r2SCAN+rVV10 predicts that BaSr3Bi2O (#107) (evaluated at temperature T = 600 K) has a percentage ratio of third-order to harmonic forces under classical thermal sampling of 24, a percentage contribution of four-phonon processes to the scattering of heat-carrying phonons of 15 and a wave-like tunneling share of κL in percent of 10.
Ziman's formula (on r2SCAN's electron-phonon coupling, with PBEsol's spin-orbit correction) gives Li8CdTl3 (#8) a relative increase in electron-phonon resistivity with temperature at 300 K in r²SCAN (spin-orbit correction included, if any) of 0.360 % per K.
r2SCAN+SOC predicts that holes in Sb2TeSe2 (#166) (remark: The undoped crystal's own electrons and holes change the coefficient by 10 μV/K or more up to 10¹⁹ per cm³ at 600 K and up to 10²⁰ at 900 K, and the second set's often at heavier doping and lower temperature too. Those values, of which some even have their sign reversed, hang on the gap, and on giving electrons and holes the same relaxation time. r2SCAN usually makes a gap too narrow. HSE06 gives these bands a gap of 0.50 eV) has a S (600 K, doping 1e+19 cm⁻³) of 416 uV/K, a S (600 K, doping 1e+20 cm⁻³) of 245 uV/K and a S (600 K, doping 1e+21 cm⁻³) of 83 uV/K.
r2SCAN with HSE06 band edges gives Na on Ca's site in CaH2P2O7 (C2/c) (remark: further charges may be stable) an emission FWHM at 300 K for electron capture in charge state 0 of 1.02 eV.
r2SCAN+rVV10 predicts that NaAg2CeCl8 (#10) has a mean Bader charge on sodium atoms of 0.88 e, a mean Bader charge on silver atoms of 0.78 e, a mean Bader charge on cerium atoms of 2.20 e and a mean Bader charge on chlorine atoms of -0.58 e.
HSE06+BSE gives Ca3AlO4F (#140) a binding energy Eb of the lowest-energy direct exciton of 0.942 eV and a refractive index at 589 nm including excitonic effects of 1.885.
PBEsol gives AgAu5In (#8) a calculated band-gap energy of 0.00 eV.
r2SCAN gives Y2Rh2Zn3 (C2/m) a product of resistivity and electron mean free path along the least favourable axis of 20.1 ×10⁻¹⁶ Ω m².
r2SCAN predicts that MgSn2HgSe4 (#10) (remark: doubtful: it includes the strain energy of another functional's geometry) has an E_f of -0.56 eV/atom.
r2SCAN+SOC predicts that zinc blende indium phosphide (#216) has a calculated Eg (direct) of 1.001 eV. In experiments on InP (F-43m), the band gap is 1.35 eV (cubic (-43m)).
r2SCAN+rVV10 predicts that C2H2F3KO4S (#14) has a principal EFG component Vzz at the K site of -1.41 ×10²¹ V/m², a potassium electric field gradient (EFG) asymmetry parameter of 0.73, a K quadrupolar coupling magnitude of 2.06 MHz, a max. NQR freq. (K) of 1.12 MHz, a principal EFG component Vzz at the S site of 6.30 ×10²¹ V/m² and a sulfur electric field gradient (EFG) asymmetry parameter of 0.13.
r2SCAN gives HoFe2Ge2 (#139) a partial DOS of Ho 5d states at EF per eV and Ho atom of 0.35, a partial DOS of Fe 3d states at EF per eV and Fe atom of 0.40, a partial DOS of Ge 4s states at EF per eV and Ge atom of 0.015 and a partial DOS of Ge 4p states at EF per eV and Ge atom of 0.15.
r2SCAN predicts that Ba3CaPt (P41) has a plasma frequency of 1.03 eV, a root-mean-square Fermi velocity of 1.72 ×10⁵ m/s, a resistivity–mean free path product (ρλ) of 86.6 ×10⁻¹⁶ Ω m², a lowest Drude plasma frequency of 1.02 eV, a Drude plasma energy (maximum over directions) of 1.03 eV and a best-axis ρλ of 84.3 ×10⁻¹⁶ Ω m².
r2SCAN predicts that BaYAgF6 (#163) has a C11 of 63.1 GPa, a C12 of 49.3 GPa, a C13 of 42.2 GPa, a C33 of 46.4 GPa, a C44 of 23.4 GPa and a C15 of 4.3 GPa.
r2SCAN+U+rVV10 predicts that C4H6CoO6 (#14) has a hull distance of 152 meV atom⁻¹ and a D_calc of 2.35 g cm⁻³.
r2SCAN+rVV10 with HSE06 band edges gives 1L-TeO2/1L-MoTe2 a CBO (TeO2 relative to MoTe2) of 0.730 eV.